Calculated properties

crystal & symmetry & case & theory & remark & result \\
\hline
Al3SnTi12 & Pmmm & - & r²SCAN & - & unsigned on-site spin magnetic moment (Ti, w/ SOC) 0.79 μB; total spin mag. moment incl. SO coupling 14.05 μB per formula unit \\
GeO8Zr3 & P-43m & - & HSE & - & formation enthalpy -3.13 eV/atom \\
CuFeBr2I2 & P1 & -1% biaxial strain in the (010) plane & GGA-PBEsol & - & average volume per atom 30.9 Å³/atom \\
C13H8ClNO4 & Cc & - & r2SCAN+rVV10 shifted to the HSE06 gap & - & threshold energy for direct absorption of 1 per micrometer 3.34 eV; theoretical absorption onset energy minus bandgap 0.03 eV; threshold energy for direct absorption of 10 per micrometer 3.93 eV; direct contribution to the absorption coefficient at 589 nm 0.00 per μm; photovoltaic efficiency limit of a 0.5 μm film from direct optical transitions 2.0 % \\
RuTa2Ti & I4/mmm & - & r²SCAN & - & interband ε_2 at 3 eV 19; interband ε_2 at 5 eV 16 \\
AuAsO4 & I-4 & - & GGA-PBEsol & - & formation enthalpy -0.70 eV/atom \\
Nb2O5 & P1 & Li_i, in the growth environment that most promotes this defect & r2SCAN with HSE06 band edges & - & formation energy at the VBM for charge state +1 -2.73 eV; formation energy at the VBM for charge state 0 0.31 eV \\
Ga2MgMnPt4 & C2/m & - & r²SCAN & elastically unstable & C44 20.9 GPa; C55 87.6 GPa; C66 35.5 GPa; C15 -20.7 GPa; C25 -9.4 GPa; C35 -6.8 GPa \\
La5Y3 & Pmmm & - & r²SCAN & - & C44 25.6 GPa; C55 25.6 GPa; C66 25.1 GPa \\
O19Ta7Y & P-6c2 & - & r²SCAN & - & longitudinal piezoelectric e constant maximised over direction 0.08 C m⁻²; effective d_33 along the optimum direction 1.7 pC/N; largest shear component of the piezoelectric strain tensor 3.3 pC/N; hydrostatic piezoelectric strain coefficient (magnitude) 0.0 pC/N; longitudinal g_max 6.1 mV m/N; highest thickness coupling coefficient k_t² 0.0 % \\
LaCoNiAs2 & P4/nmm & - & r2SCAN, quasi-harmonic to first order & - & r2SCAN-calculated average linear thermal expansivity at T = 300 K 13.2 ppm/K; r2SCAN average linear TEC in the range 300–1000 K 13.8 ppm/K; average Grüneisen parameter at 300 K (r2SCAN) 2.12; r2SCAN thermal pressure coefficient at 300 K 5.02 MPa/K \\
CsTmS2 & R-3m & Tm on Cs's site & r2SCAN+rVV10 with HSE06 band edges & further charges may be stable & no-phonon line energy for hole trapping by the defect in charge state +1 2.22 eV; reorganisation energy λ for hole capture by a centre of charge +1 0.68 eV; ⟨ħω⟩ (h⁺ capture, initial q = +1) 22 meV; lower bound to the Huang-Rhys S factor for hole capture at a centre in charge state +1 30.6; classical hole capture barrier (q = +1) 0.87 eV; emission peak energy for radiative hole capture in charge state +1 1.54 eV \\
CuNi9Sb2 & P4/mmm & - & r²SCAN & - & bulk elastic modulus 190 GPa \\
Na3VO4·3H2O & R3 & v_O, lattice site 3a (0 0 0.81), growth environment most favourable for its incorporation & r2SCAN with HSE06 band edges & further charges may be stable & formation energy at the VBM for charge state +1 0.01 eV; formation energy at the VBM for charge state 0 3.68 eV \\
Al2AsIn4P5 & P3m1 & (0001) plane strained biaxially by -1.6% & r²SCAN & doubtful & CBM effective mass 0.12 m₀ \\
CK2N2 & C2/m & - & r²SCAN & - & C44 6.8 GPa; C55 14.9 GPa; C66 12.6 GPa; C15 -3.2 GPa; C25 0.7 GPa; C35 9.7 GPa \\
Au2PdSb6 & P-31m & - & r2SCAN+rVV10 & - & NN Pd–Sb separation 2.73 Å; NN Au–Sb separation 2.77 Å \\
AuBa2O6Y & Fm-3m & T/K = 600 & r²SCAN & - & frequency below which phonons contribute 50% of κ_L in 100 nm grains 100 cm⁻¹; frequency below which phonons contribute 90% of κ_L in 100 nm grains 287 cm⁻¹ \\
Ruddlesden–Popper LaNaO4Ti (100) & - & 9.4 Å thick layer & mBEEF & doubtful: it includes the strain energy of another functional's geometry & surface energy σ 0.84 J m⁻² \\
BaO3Ti & C2221 & O_i & r2SCAN with HSE06 band edges & further charges may be stable & ε(-2/0) − E_v 2.27 eV; E_c − ε(-2/0) 1.33 eV \\
NTb3Te3 & P21/c & - & r2SCAN+rVV10 & - & bulk elastic modulus 55 GPa \\
AsSbSe2Te & R3m & electron carriers & r2SCAN + SOC & The undoped crystal's own electrons and holes change the coefficient by 10 μV/K or more up to 10¹⁹ per cm³ at 600 K and up to 10¹⁹ at 900 K, and the second set's often at heavier doping and lower temperature too. Those values hang on the gap, and on giving electrons and holes the same relaxation time. r2SCAN usually makes a gap too narrow. HSE06 gives these bands a gap of 0.32 eV & S (900 K, doping 1e+18 cm⁻³) -23 μV/K; S (900 K, doping 1e+19 cm⁻³) -126 μV/K; S (900 K, doping 1e+20 cm⁻³) -185 μV/K \\
MgTi2Mo & P4/mmm & - & N12 & - & electronic DOS in a window of about ±0.2 eV centered on the Fermi energy 1.121 states/eV per atom; mean magnitude of the group velocity on the Fermi surface 2.482 10⁵ m/s; C11 200.3 GPa; C12 90.98 GPa; C13 67.46 GPa; C33 91.87 GPa \\
a-Al2O3-HfO2-ZrO2 (molar ratio 43.9:43.2:12.9) & - & - & r2SCAN+rVV10 & a learned potential made the glass & density 5.640 g/cc; Young's modulus 144.753 GPa; mean cationic coordination number ⟨CN⟩ 5.332; average bond distance 1.951 Å; formation energy per atom -3.419 eV/atom \\